Simulation summary

| compound | symmetry | functional | result |
|---|---|---|---|
| PtCoO2 | R-3m | r2SCAN | conventional cell volume (hexagonal axes) 123.3 Å³; number of formula units Z 3; volume per atom 10.27 Å³ |
| TiRhCuPb | #216 | PBEsol | conventional cell volume 253.1 Å³; number of atoms in the cell 16; volume per atom 15.82 Å³ |
| MgZn3Cd2S2Se4 | #8 | PET-OMat-S+D3(BJ) (machine-learned potential) | conventional cell volume (24 atoms) 573.7 Å³ |
| PdF4 | #43 | r2SCAN | conventional cell volume 500.0 Å³; number of formula units Z 8; volume per atom 12.50 Å³ |
| Ti2MnRu | Fm-3m | rMS-RPBEl | conventional cell volume 223.2 Å³; number of atoms in the cell 16; volume per atom 13.95 Å³ |
| Se8S | #5 | r2SCAN | conventional cell volume 1045 Å³; number of formula units Z 4 |
| Sr2CoGe | #160 | PET-OMat-S (machine-learned potential) | conventional cell volume (hexagonal axes, Z = 3) 379.2 Å³; volume per atom 31.60 Å³ |
| D022 TaAl3 | - | EAM (force field) | conventional cell volume 134.7 Å³; number of formula units Z 2 |
| FeNi5 | #65 | r2SCAN | conventional cell volume 128.8 Å³; number of formula units Z 2 |
| YHfAl | P4/nmm | OFR2 | conventional cell volume (Z = 2) 143.8 Å³ |
| PtNiSi2 | #31 | WC | conventional cell volume 108.8 Å³; number of formula units Z 2; volume per atom 13.61 Å³ |
| YCo4P12 | #204 | PBE | conventional cell volume (Z = 2) 473.3 Å³ |
| CePt | #63 | PBE | conventional cell volume (8 atoms) 189.5 Å³ |
| CaSO4 | I41/amd | LDA | conventional cell volume 282.0 Å³; number of atoms in the cell 24 |
| Cu2CdSiSe4 | I-42m | r2SCAN | conventional cell volume (Z = 2) 358.2 Å³; volume per atom 22.39 Å³ |
| FeB-type TiSi | #62 | PET-MAD-S 1.6 (machine-learned potential) | conventional cell volume 118.6 Å³; number of formula units Z 4 |
| Ti2MoCo2Si3 | #63 | r2SCAN | conventional cell volume 420.8 Å³; number of formula units Z 4 |
| Y2Sc3GaN6 | #6 | r2SCAN | conventional cell volume (12 atoms) 146.8 Å³; volume per atom 12.24 Å³ |
| K3TlF4 | Pm-3m | r2SCAN | conventional cell volume (Z = 1) 157.8 Å³ |
| CaAgBi | P-6m2 | PBEsol | conventional cell volume (9 atoms) 235.3 Å³ |
| NbWMo | #156 | revPBE | conventional cell volume (Z = 1) 50.18 Å³ |
| LuZr3 | #25 | r2SCAN | conventional cell volume 98.08 Å³; number of atoms in the cell 4; volume per atom 24.52 Å³ |
| C18H10I2N2O4 | P21/c | rVV10 | conventional cell volume (72 atoms) 809.7 Å³ |
| HfGeTe4 | Cmc21 | r2SCAN+rVV10 | conventional cell volume (24 atoms) 711.8 Å³ |